At the LDA level, hexagonal CaMnPH [P63mc, #186] (remark: not the ground state) shows a density of states within about 0.2 eV of the Fermi energy of 0.541 states/eV per atom and a highest spin magnetic moment among all atomic sites of 0.000 μ_B.